Computed values

r²SCAN run on As4CrMo [Cm] finished: formation energy = -0.20 eV atom⁻¹
GGA-PBEsol run on ordered LaP0.8As0.2 [Immm] finished: formation energy = -1.55 eV atom⁻¹
r²SCAN run on Ba2CaPt9 [R-3m] finished: formation energy = -0.70 eV atom⁻¹
MACE-MPA-0 (machine-learned potential) run on Co5Ni3Ti6Zn2 [Pm] finished: formation energy = -0.39 eV atom⁻¹
r²SCAN run on Se7Si2Y2 [C2/m] finished: formation energy = -1.08 eV atom⁻¹
r2SCAN+rVV10 run on CsLiTiCl6 [P312] finished: formation energy = -2.06 eV atom⁻¹
GGA-PBEsol run on Au6NiPd [I4/mmm] finished: formation energy = 0.00 eV atom⁻¹
r2SCAN+rVV10 run on C9H9ClCuN5 [P-1] finished: formation energy = 0.00 eV atom⁻¹
r2SCAN+rVV10 run on Al5Co4Ta [P4/mmm] (remark: doubtful: it includes the strain energy of another functional's geometry) finished: formation energy = -0.51 eV atom⁻¹
r²SCAN run on Pd3Ni3AgAu2In6 [R3] finished: formation energy = -0.29 eV atom⁻¹
r2SCAN+U+rVV10 run on Fr2I5V [Fmm2] finished: formation energy = -1.13 eV atom⁻¹
r²SCAN run on CuLaNiY [F-43m] finished: formation energy = -0.18 eV atom⁻¹
GGA-PBEsol run on AgAsF4 [Pmn21] finished: formation energy = -1.59 eV atom⁻¹
GGA-PBEsol run on AlGaOSc6 [P42/mmc] finished: formation energy = -0.99 eV atom⁻¹
r²SCAN run on CSc4Se [C2/c] finished: formation energy = -0.86 eV atom⁻¹
r2SCAN+D3(BJ) run on Al2GaSe3 [C2/m] finished: formation energy = -0.76 eV atom⁻¹
r²SCAN run on Cu3SbSe4 [Pmn21] finished: formation energy = -0.22 eV atom⁻¹; vs experiment: Cu3SbSe4 (I-42m): formation enthalpy = -178.6 kJ/mol (298 K, EMF)
r²SCAN run on ordered Ba1.5Sr1.5LaIn4 [I4/mmm] finished: formation energy = -0.55 eV atom⁻¹
OFR2 run on NaCl-type lutetium mononitride finished: formation energy = -2.00 eV atom⁻¹; vs experiment: formation enthalpy = -339 kJ/mol (rock salt)
MS2 run on Au2GeSe3 [Cc] (remark: doubtful: it includes the strain energy of another functional's geometry) finished: formation energy = -0.04 eV atom⁻¹
r²SCAN run on B2C6Mg [P21/c] finished: formation energy = -0.07 eV atom⁻¹
r2SCAN+rVV10 run on NaPuSn2Cl8 [P-1] finished: formation energy = -1.75 eV atom⁻¹
r2SCAN+rVV10 run on AgBr5KPu [C2/c] finished: formation energy = -1.53 eV atom⁻¹
r2SCAN+rVV10 run on Rh0.75Sb1.25Te3 [R-3m], random-alloy phase finished: formation energy = -0.20 eV atom⁻¹
PET-OMat-S (machine-learned potential) run on Co12TaW2 [I4/m] finished: formation energy = -0.01 eV atom⁻¹
r²SCAN run on KNaCmF6 [P-3] finished: formation energy = -3.32 eV atom⁻¹
r²SCAN run on F8MgPd2 [C2/m] finished: formation energy = -2.04 eV atom⁻¹
r²SCAN run on tristrontium aluminate (Sr3Al2O6) [C2/c] finished: formation energy = -3.16 eV atom⁻¹; vs experiment: Sr3Al2O6 (Pa-3): formation enthalpy = -3544.7 kJ/mol (298 K)
r2SCAN+rVV10 run on CdSn0.5Si0.5P2 [I-42d], random alloy finished: formation energy = -0.21 eV atom⁻¹
r²SCAN run on CaCo2Sn2 [C2/m] finished: formation energy = -0.11 eV atom⁻¹
rVV10 run on SnGeS3 [P-31m] finished: formation energy = -0.42 eV atom⁻¹
SevenNet-l3i5 (machine-learned potential) run on Al3As2In3Sb4 [P3m1] finished: formation energy = -0.18 eV atom⁻¹